Calculated properties

- Ca2MgBiSb (Cmc21), hole transport: HSE06 + spin-orbit coupling maximum PF/τ at 300 K with a Seebeck coefficient of at least 100 μV/K in magnitude 1.9 ×10¹⁰ W/(m K² s), maximum PF/τ at 600 K with a Seebeck coefficient of at least 100 μV/K in magnitude 6.8 ×10¹⁰ W/(m K² s)